First-principles data

r²SCAN predicts that Ni2PdS4 [Fd-3m] has a cell volume (56 atoms) of 893.8 Å³.
r²SCAN+U gives LiCo2F6 [C2, no. 5] a cell volume of 200.2 Å³ and a number of formula units Z of 2.